Calculated properties

silicon occupying the germanium site at the interface of GaAs grown on (110)-oriented germanium, 1.46×10¹⁴ cm⁻²; r²SCAN; energy with respect to the main interfacial site when replacing Ge in the germanium interior 0.04 eV; ΔE vs. main interface site (substitutional, Ge atomic layer 4) 0.04 eV; relative energy (Ge site in the 2nd Ge atomic layer vs. main interface site) 0.04 eV; relative energy E_rel on a lattice site in the 1st atomic plane of Ge (main interface site taken as zero) 0.00 eV
interfacial tellurium impurity on germanium lattice sites, NiGe(101) on Ge(111), 1.79×10¹⁴ cm⁻²; HSE (remark: an idealized interface; the same calculation in r2SCAN failed its lab check); energy with respect to the main interfacial site when replacing Ge in the germanium interior 2.69 eV; solute energy relative to the main interface site (Ge site, third atomic layer on the Ge side) 1.73 eV; energy difference ΔE for Ge-site substitution in the first NiGe atomic layer, measured from the main interface site 0.00 eV; energy for Ge-site substitution in the NiGe interior with respect to the main interfacial site 1.23 eV
P in place of Si at the interface of PdSi(001) on Si(111), 1.3×10¹⁴ per cm²; HSE (remark: a nearly equal site gives another shift; an idealized interface; the same calculation in r2SCAN failed its lab check); energy with respect to the main interfacial site when replacing Si in the silicon interior 0.71 eV; solute energy relative to the main interface site (Si site, third atomic layer on the Si side) 0.24 eV; relative energy (Si site in the 2nd Si atomic layer vs. main interface site) 0.01 eV; energy difference ΔE for Si-site substitution in the first PdSi atomic layer, measured from the main interface site 0.00 eV; energy for Si-site substitution in the PdSi interior with respect to the main interfacial site 0.98 eV
Al_Si substitutional impurity at the NiSi₂(111)∥Si(111) interface, type-A orientation, 1.95×10¹⁴ cm⁻²; r²SCAN (remark: an idealized interface; this method failed its lab check); energy with respect to the main interfacial site when replacing Si in the silicon interior 1.54 eV; energy change on moving the solute from the main interface site to a substitutional site in the 6th Si atomic layer 1.52 eV; solute energy relative to the main interface site (Si site, third atomic layer on the Si side) 1.46 eV; relative energy E_rel on a lattice site in the 1st atomic plane of Si (main interface site taken as zero) 1.36 eV; energy difference ΔE for Si-site substitution in the first NiSi₂ atomic layer, measured from the main interface site 0.52 eV; site energy for Si-site substitution in the third atomic plane of NiSi₂ (referenced to the main interfacial site) 0.00 eV
interfacial In_Ge or In_Si defect in the Si₀.₇₅Ge₀.₂₅/Si(001) heterostructure, 1.69×10¹⁴ cm⁻²; HSE (remark: the alloy is an ordered stand-in); energy with respect to the main interfacial site when replacing Si in the silicon interior 0.19 eV; energy difference ΔE for Si-site substitution in the first Si₀.₇₅Ge₀.₂₅ atomic layer, measured from the main interface site 0.05 eV; ΔE (substituting for Si in Si₀.₇₅Ge₀.₂₅ atomic layer 2, relative to the main interface site) 0.00 eV; energy for Si-site substitution in the Si₀.₇₅Ge₀.₂₅ interior with respect to the main interfacial site -0.04 eV
Ag(111) contact on Si(111) with interfacial Si replaced by B, 1.95×10¹⁴ cm⁻²; HSE (remark: a nearly equal site gives another shift; an idealized interface; the same calculation in r2SCAN failed its lab check); energy with respect to the main interfacial site when replacing Si in the silicon interior 0.45 eV; solute energy relative to the main interface site (Si site, third atomic layer on the Si side) 0.12 eV; relative energy (Si site in the 2nd Si atomic layer vs. main interface site) 0.00 eV